Task: estimate the DFT-PBEsol result for NbP [P-6m2].
Answer: elastic constant C13 157.7 GPa, elastic constant C33 413.9 GPa, elastic constant C44 199.6 GPa, Poisson's ratio (Hill average) 0.249, longitudinal speed of sound in a polycrystal 7.386 km/s and transverse speed of sound in a polycrystal 4.271 km/s

Task: estimate the DFT-PBEsol result for RuAgCu2 [P3m1].
Answer: elastic constant C13 109.2 GPa, elastic constant C33 284.2 GPa, elastic constant C44 46.57 GPa, Drude plasma energy (mean over directions) 6.263 eV, Drude plasma energy (in the basal plane) 6.773 eV and Drude plasma energy (along c) 5.094 eV